Computed values

## SnPb$_3$Te$_3$S in Cm, #8
DFT-r2SCAN results
volume of the unit cell (32 atoms): 1046 Å³

## Ga$_3$PtBa in I4mm, #107
PET-MAD-S 1.6 (machine-learned potential) results
cell volume V (10 atoms): 218.7 Å³

## Pd2Cu4Ag in Cm
SOGGA results
cell volume V (Z = 2): 181.3 Å³

## SnHg$_3$Rh$_4$ in Im$\bar{3}$m, #229
DFT-r2SCAN results
unit-cell volume (Z = 2): 266.6 Å³

## BiSCl in P21/m
rVV10 results
volume of the conventional unit cell: 171.6 Å³
number of atoms in the cell: 6

## RuV$_3$CN$_3$ in P3m1, #156
SevenNet-l3i5 (machine-learned potential) results
volume of the unit cell (Z = 1): 75.69 Å³
volume per atom: 9.461 Å³

## stannite HgCu$_2$SiTe$_4$ in I$\bar{4}$2m, #121
r²SCAN+D4 results
volume of the unit cell: 442.5 Å³
number of atoms in the cell: 16

## Pt6AlGe in I-42m
DFT-PBEsol results
unit-cell volume: 236.7 Å³
number of atoms in the cell: 16